First-principles data

Task: estimate the hybrid DFT (HSE06) result for SrCaCu(PO4)2 in P-1.
Answer: sizes of the largest moments within atomic spheres (Cu) 0.77 μB

Q: What does DFT (r2SCAN) give for Ca2Ir4Ge3As in P-4m2?
A: The colour CIELAB (L*) is 79, the colour CIELAB (a*) is 1, the colour CIELAB (b*) is 10 and the colour CIELAB (C*) is 10.

Q: What does DFT-PBEsol give for MgLa2InN in P4/mmm?
A: The lattice constant a is 5.086 Å, the lattice constant c is 4.484 Å, the density is 6.170 g/cm³ and the mean distance to the nearest neighbour is 2.592 Å.

Task: estimate the DFT (r2SCAN) result for Sc3CdN in Pm-3m.
Answer: net magnetic moment 0.0 μB per atom

Task: estimate the r²SCAN+rVV10 shifted to the HSE06 gap result for C13H10BrNO2 in P-1.
Answer: onset of direct absorption at 1 per μm 3.22 eV, calculated onset above band gap 0.19 eV, onset of direct absorption at 10 per μm 3.31 eV, direct absorption at 589 nm 0.00 per μm and efficiency of an ideal solar cell 0.5 μm thick by direct absorption 2.7 %

Task: estimate the r²SCAN + spin-orbit coupling result for Sr3Ca3SnS8 in R-3m.
Answer: undoped Seebeck coefficient (900 K) -497 μV/K

Task: estimate the r²SCAN and r²SCAN+rVV10 result for diindium pentatelluride(I).
Answer: electronic permittivity 11.8, ionic permittivity 22.7, refractive index 3.44, birefringence 0.812, reflectance below the gap 0.301 and electronic polarisability 45.9 Å³ per formula unit

Q: What does r²SCAN+U give for Sr2CoRhO5 in Cmc21?
A: The electron density of states mass is 8.2 m_e, the effective density of conduction states at 300 K is 5.9e+20 per cm³, the distance to the next conduction band of its spin is 0.00 eV, the hole mass is 7.5 m_e, the hole density of states mass is 14 m_e and the effective density of valence states at 300 K is 1.3e+21 per cm³.

Task: estimate the r²SCAN+U result for Mn2(SO4)(OH)2 in C2/c.
Answer: electrons per atom (filled shells, O 2p) 5.0 and band centre from the valence band top (filled shells, O 2p) -4.34 eV

Q: What does DFT (r2SCAN) give for the (010) surface plane of Gd3ZrO5N in Cmc21?
A: The surface energy is 1.2 J/m².

Q: What does DFT (r2SCAN) give for ScZn2Si in P4/mmm?
A: The resistivity times mean free path along worst axis is 16.0 ×10⁻¹⁶ Ω m².

Q: What does DFT (r2SCAN) give for ScIn3O6 in R3 (fixed YIn3O6 cell)?
A: The lowest optical phonon at the zone centre (negative if imaginary) is 124.8 cm⁻¹, the mean electronic relative permittivity is 4.519, the long-wavelength refractive index (mean over directions) is 2.126 and the birefringence (extraordinary less ordinary index) is -0.066.

Task: estimate the HSE06+D3 result for BiSbTe3 in P2/m.
Answer: calculated least direct gap 0.36 eV, density 7.57 g/cm³ and energy above competing phases -1 meV/atom

Task: estimate the HSE03 result for LaAuGaAl2 in Imm2.
Answer: calculated band gap 0.0 eV

Task: estimate the r²SCAN+rVV10 result for C9H13N3OSSn in P21.
Answer: mean electron effective mass 11.00 electron masses

Q: What does r²SCAN+rVV10 give for CuHg2GaSe4 in I-42m?
A: The rms displacement at 298 K (Cu, c) is 0.145 Å, the rms displacement at 298 K (Cu, perpendicular to c) is 0.147 Å, the rms displacement at 298 K (Hg, c) is 0.154 Å, the rms displacement at 298 K (Hg, perpendicular to c) is 0.183 Å, the rms displacement at 298 K (Ga, c) is 0.112 Å and the rms displacement at 298 K (Ga, perpendicular to c) is 0.115 Å.

Task: estimate the hybrid DFT (HSE06) result for HgF2 (mercuric fluoride) in Pnma.
Answer: calculated smallest direct gap 2.755 eV

Task: estimate the r²SCAN+rVV10 result for C17H17NO4Zn in C2.
Answer: electrons per atom (filled shells, C 2p) 2.8, band centre from the valence band top (filled shells, C 2p) -4.72 eV, electrons per atom (filled shells, O 2p) 4.8 and band centre from the valence band top (filled shells, O 2p) -3.45 eV

Q: What does r²SCAN+rVV10 give for C12H21NO4 in P1?
A: The electrons per atom (filled shells, C 2p) is 2.8, the band centre from the valence band top (filled shells, C 2p) is -4.25 eV, the electrons per atom (filled shells, H 1s) is 0.7, the band centre from the valence band top (filled shells, H 1s) is -4.93 eV, the electrons per atom (filled shells, O 2p) is 4.5 and the band centre from the valence band top (filled shells, O 2p) is -3.54 eV.

Q: What does DFT (r2SCAN) give for SmRh2B2C in I4/mmm?
A: The reflectance (450 nm) is 52 %, the reflectance (550 nm) is 49 %, the reflectance (633 nm) is 48 % and the reflectance (650 nm) is 48 %.

Task: estimate the DFT (r2SCAN) result for Nd2CuScS5 in Cmc21.
Answer: electron density of states mass 2.7 m_e, effective density of conduction states at 300 K 1.1e+20 per cm³, distance to the next conduction band 0.24 eV, hole mass 0.79 m_e, hole density of states mass 1.1 m_e and effective density of valence states at 300 K 2.8e+19 per cm³

Q: What does DFT (r2SCAN) give for Mg8Ga2Si in C2/m?
A: The formation energy is -0.1 eV per atom.

Task: estimate the DFT (r2SCAN) result for PdAu8In2 in C2/m.
Answer: electrons per atom (filled shells, Pd 4d) 9.5, band centre from the Fermi level (filled shells, Pd 4d) -2.17 eV, electrons per atom (filled shells, Au 5d) 9.7, band centre from the Fermi level (filled shells, Au 5d) -4.57 eV, electrons per atom (filled shells, In 5s) 1.3 and band centre from the Fermi level (filled shells, In 5s) -6.20 eV

Task: estimate the DFT (r2SCAN) result for PbSnSSe in P2/m (+1.6% biaxial strain in the (010) plane).
Answer: lattice constant a 7.466 Å, lattice constant b 4.192 Å, lattice constant c 7.468 Å, density 6.585 g/cm³, mean distance to the nearest neighbour 2.990 Å and shortest distance from S to its first shell of neighbours 2.974 Å

Q: What does r²SCAN+rVV10 give for Ge39Se44Si17 glass (remark: a learned potential made the glass; its conductivities tend to be high)?
A: The Cahill-Pohl minimum thermal conductivity at 300 K is 0.42 W/(m K), the Cahill-Pohl minimum thermal conductivity at high temperature is 0.43 W/(m K), the longitudinal speed of sound is 3.18 km/s and the transverse speed of sound is 1.82 km/s.

Q: What does DD-r²SCANH with spin-orbit coupling give for Cu2In2SeS3 in C2?
A: The calculated band gap is 0.9 eV.
In the lab, CuInS1.5Se0.5 (alloy, I-42d) shows a band gap of 1.3 eV (film, spray pyrolysis).

Task: estimate the r²SCAN+rVV10 result for Rb3BAs2 in C2/c.
Answer: calculated least direct gap 2.00 eV

Q: What does DFT (r2SCAN) give for In8Ga2Sn in C2/m?
A: The volume is 25 Å³ per atom.

Task: estimate the r²SCAN+rVV10 result for Tl9ThTe6 in I4/m.
Answer: plasma frequency 1.86 eV, rms Fermi velocity 3.17 ×10⁵ m/s, resistivity times mean free path 48.4 ×10⁻¹⁶ Ω m², lowest plasma frequency 1.66 eV, highest plasma frequency 2.20 eV and resistivity times mean free path along best axis 35.7 ×10⁻¹⁶ Ω m²

Q: What does DFT (r2SCAN) give for NpIr2P2 in P4/nmm?
A: The mean Bader charge (Np) is 1.62 e, the mean Bader charge (Ir) is -0.61 e and the mean Bader charge (P) is -0.20 e.

Task: estimate the MACE-MPA-0 (machine-learned potential) result for Ni4Cd3Al in I4/mmm.
Answer: formation energy -0.1 eV per atom

Task: estimate the r²SCAN + spin-orbit coupling result for TiRuGa in I4mm.
Answer: orbital moments (spins along a, Ti) -0.007 μB